Fe3As in P63/mmc / GGA-PBEsol / volume of the conventional unit cell 91.45 Å³ / number of atoms in the cell 8